First-principles data

CrRu2Ga (Fm-3m, cubic) by DFT (LDA) -> lowest zone-center optical phonon frequency (negative if imaginary) 193.0 1/cm
HgMg3Se3Te (P3m1, trigonal) by PET-OMat-S (machine-learned potential) -> lowest zone-center optical phonon frequency (negative if imaginary) 24.52 1/cm
In2Al3PAs4 (I-4m2, tetragonal), +1.2% shear strain between [001] and [100] by DFT-PBEsol -> lowest zone-center optical phonon frequency (negative if imaginary) 46.62 1/cm
SiGe5 (P-4m2, tetragonal) by DFT-r2SCAN -> lowest zone-center optical phonon frequency (negative if imaginary) 60.84 1/cm, mean phonon thermal conductivity κph at a temperature of 300 K 41.93 W m-1 K-1, κ_lat ⊥ c at room temperature 48.68 W m-1 K-1, c-axis κ_lat at room temperature 28.42 W m-1 K-1, κl,avg (300 K, no isotope scattering) 47.20 W m-1 K-1
K2Cd2OSe2 (C2/m, monoclinic), -3% biaxial strain in the (010) plane by DFT-HSE06 -> lowest zone-center optical phonon frequency (negative if imaginary) 67.51 1/cm
GaBP2 (R3m), +1% biaxial strain in the (0001) plane by DFT-PBEsol -> lowest zone-center optical phonon frequency (negative if imaginary) 123.4 1/cm, mean phonon thermal conductivity κph at a temperature of 300 K 45.58 W m-1 K-1, κ_lat ⊥ c at room temperature 46.01 W m-1 K-1, c-axis κ_lat at room temperature 44.73 W m-1 K-1, κl,avg (300 K, no isotope scattering) 49.08 W m-1 K-1
Au2Al (Cmc21) by DFT-HSE06 (remark: doubtful: it relaxed to a cell whose proportions differ from the given one's by over 8%) -> lowest zone-center optical phonon frequency (negative if imaginary) 43.62 1/cm
MgY2O4 (Fd-3m) by DFT-PBEsol -> lowest zone-center optical phonon frequency (negative if imaginary) 63.28 1/cm, mean electronic dielectric constant ε∞ 3.766, orientationally averaged refractive index in the long-wavelength limit 1.941, Δn (ne − no) 0.000
Ta5Sn (Cmmm, orthorhombic) by PET-OMAD-S (machine-learned potential) -> lowest zone-center optical phonon frequency (negative if imaginary) 64.94 1/cm
ScMoN3 (Cmcm, orthorhombic), on the lattice of YMoN3 by DFT-r2SCAN -> lowest zone-center optical phonon frequency (negative if imaginary) 52.05 1/cm
Ni6Al5Pb (Cmmm, orthorhombic) by DFT-PBEsol -> lowest zone-center optical phonon frequency (negative if imaginary) 53.31 1/cm
Ba2Au3Ga (Pmm2, orthorhombic) by DFT-PBEsol -> lowest zone-center optical phonon frequency (negative if imaginary) 48.23 1/cm
HfZr2Co3Zn3In3 (Imm2, orthorhombic), +0.5% biaxial strain in the (001) plane by DFT-PBEsol -> lowest zone-center optical phonon frequency (negative if imaginary) 44.54 1/cm
VPd3 (Pm-3m), +1.6% biaxial strain in the (111) plane by SevenNet-0 (machine-learned potential) (remark: not the ground state) -> lowest zone-center optical phonon frequency (negative if imaginary) -42.10 1/cm
InAl2N3 (P-3m1, trigonal) by DFT-r2SCAN -> lowest zone-center optical phonon frequency (negative if imaginary) 160.3 1/cm, mean phonon thermal conductivity κph at a temperature of 300 K 15.25 W m-1 K-1, κ_lat ⊥ c at room temperature 16.00 W m-1 K-1, c-axis κ_lat at room temperature 13.75 W m-1 K-1, κl,avg (300 K, no isotope scattering) 15.27 W m-1 K-1
SrLaPt2P2 (P-3m1) by vdW-DF-cx -> lowest zone-center optical phonon frequency (negative if imaginary) 71.63 1/cm
Pb2ZrNbO6 (R3m, rhombohedral) by DFT-PBEsol -> lowest zone-center optical phonon frequency (negative if imaginary) -78.03 1/cm
MgPrZn (P-62m, hexagonal) by PET-OMat-S (machine-learned potential) -> lowest zone-center optical phonon frequency (negative if imaginary) 69.73 1/cm
TiRuTe (F-43m, cubic) by DFT-PBEsol -> lowest zone-center optical phonon frequency (negative if imaginary) 208.6 1/cm, mean electronic dielectric constant ε∞ 19.05, mean phonon thermal conductivity κph at a temperature of 300 K 20.88 W m-1 K-1, κl,avg (300 K, no isotope scattering) 22.26 W m-1 K-1, orientationally averaged refractive index in the long-wavelength limit 4.365, Δn (ne − no) 0.000
NbCo2Cu (Fm-3m, cubic), +1.5% biaxial strain in the (001) plane, other dimensions held by DFT-PBEsol -> lowest zone-center optical phonon frequency (negative if imaginary) 195.0 1/cm
YScIn2N4 (R3m, rhombohedral) by MACE-MPA-0 (machine-learned potential) -> lowest zone-center optical phonon frequency (negative if imaginary) 49.13 1/cm
LiCuH (P4/mmm) by DFT-PBEsol -> lowest zone-center optical phonon frequency (negative if imaginary) 249.4 1/cm
GeC2N4 (Pn-3m, cubic), on the lattice of SiC2N4 by PET-MAD-S 1.6+D3(BJ) (machine-learned potential) -> lowest zone-center optical phonon frequency (negative if imaginary) -313.3 1/cm
In2PdNi (P4/mmm, tetragonal), +4.5% shear strain between [001] and [100] by DFT-HSE06 -> lowest zone-center optical phonon frequency (negative if imaginary) 56.02 1/cm
BaSiP2O8 (C2/m, monoclinic), at 3 GPa by r2SCAN+D4 -> lowest zone-center optical phonon frequency (negative if imaginary) 94.63 1/cm, mean electronic dielectric constant ε∞ 2.782, orientationally averaged refractive index in the long-wavelength limit 1.668
Pb2SiGe3 (P3m1) by DFT-HSE06 -> lowest zone-center optical phonon frequency (negative if imaginary) 31.40 1/cm
InGa4As5 (Imm2) by DFT-PBEsol -> lowest zone-center optical phonon frequency (negative if imaginary) 50.53 1/cm, mean phonon thermal conductivity κph at a temperature of 300 K 17.60 W m-1 K-1, κl,avg (300 K, no isotope scattering) 17.73 W m-1 K-1
tetragonal PbTiO3, +1% uniaxial strain along [100] by DFT-PBEsol -> lowest zone-center optical phonon frequency (negative if imaginary) 87.49 1/cm
CaRuPtSi2 (I-4m2, tetragonal) by DFT-PBEsol -> lowest zone-center optical phonon frequency (negative if imaginary) 144.9 1/cm, 300 K lattice-scattering resistivity in the basal plane 14.15 μΩ cm, phonon-limited electrical resistivity ρc at room temperature 9.752 μΩ cm, λ 0.209, electronic mean free path ℓ at room temperature 13.86 nm
ZrOHI (R-3m, rhombohedral) by r2SCAN+D3(BJ) -> lowest zone-center optical phonon frequency (negative if imaginary) 56.08 1/cm
MoSSe (Cm, monoclinic), +1.5% biaxial strain in the (100) plane by r2SCAN+D3(BJ) -> lowest zone-center optical phonon frequency (negative if imaginary) 120.5 1/cm
TiPtGe (P63mc, hexagonal) by DFT-HSE06 -> lowest zone-center optical phonon frequency (negative if imaginary) 73.12 1/cm